Compound & Space group & Method & Remark & Result \\
\hline
CeS & Fm-3m & MACE-MPA-0 (a learned potential that was trained on PBE), at its own relaxed structure and not DFT's & - & conventional cell volume 185.0 Å³; number of atoms in the cell 8; volume per atom 23.12 Å³ \\
K3MgZn2As3O12 & C2 & hybrid DFT (HSE06) & - & cell volume V 737.8 Å³; number of formula units Z 2; volume per atom 17.57 Å³ \\
AgCuGa2Te3S & Cm & PET-MAD-S 1.6+D3(BJ) (machine-learned potential) & - & cell volume V (16 atoms) 416.5 Å³; volume per atom 26.03 Å³ \\
LiTe & P-1 & rev-vdW-DF2 & - & volume of the unit cell 109.3 Å³; number of atoms in the cell 4; volume per atom 27.32 Å³ \\
Ca6SeTe5 & C2/m & DFT (r2SCAN) & - & unit-cell volume (Z = 2) 756.5 Å³ \\
TiTa2Nb2N5 & C2/m & DFT-PBE & - & cell volume V (Z = 2) 212.3 Å³ \\
B1 CdTe & - & rMS-RPBEl & - & cell volume V 225.1 Å³; number of formula units Z 4; volume per atom 28.14 Å³ \\
CsRbTe & F-43m & DFT (LDA) & - & unit-cell volume (Z = 4) 604.0 Å³ \\
Cd5SeS4 & I4/m & DFT (r2SCAN) & - & conventional cell volume 416.2 Å³; number of formula units Z 2 \\
P3Cl14Br & I4/m & DFT-PBEsol & - & conventional cell volume 935.5 Å³; number of formula units Z 2 \\
Li4Mn3Fe(BO3)4 & P1 & r2SCAN+U & - & conventional cell volume 238.8 Å³; number of formula units Z 1; volume per atom 9.950 Å³ \\
Al2AsN & P-4m2 & DFT-PBEsol & - & cell volume V (4 atoms) 62.37 Å³; volume per atom 15.59 Å³ \\
ScVI6 & P-31m & vdW-DF-cx & - & cell volume (Z = 1) 284.7 Å³; volume per atom 35.59 Å³ \\
Sc3Ag2In & P4/mmm & PET-OMat-S (machine-learned potential) & - & unit-cell volume (6 atoms) 126.8 Å³ \\
W2CoIr3 & R-3m & hybrid DFT (HSE06) & not the ground state & cell volume V (hexagonal axes, Z = 3) 262.0 Å³ \\
HfWB2 & Amm2 & DFT (LDA) & - & unit-cell volume 88.20 Å³; number of formula units Z 2 \\
CAsF5N2OTe2 & P21/c & r2SCAN+rVV10 & - & unit cell volume 755.4 Å³; number of atoms in the cell 48 \\
Zr2ZnAl & I4/mmm & DFT (r2SCAN) & - & cell volume (8 atoms) 150.4 Å³ \\
LaNi & Cmcm & DFT (LDA) & - & conventional cell volume 167.0 Å³; number of atoms in the cell 8 \\
hcp Mg & P63/mmc & DFT-PBEsol & - & volume of the conventional unit cell (2 atoms) 45.02 Å³; volume per atom 22.51 Å³ \\
HfSeTe & P63mc & r2SCAN+D3(BJ) & - & unit cell volume 171.4 Å³; number of atoms in the cell 6 \\
PtTlSe & C2/m & DFT (r2SCAN) & - & cell volume V 313.6 Å³; number of formula units Z 4 \\
Rb3SeS2 & P31m & r2SCAN+rVV10 & - & unit-cell volume (Z = 2) 422.4 Å³; volume per atom 35.20 Å³ \\
VOsP & Pnma & DFT (r2SCAN) & - & unit cell volume (12 atoms) 161.9 Å³ \\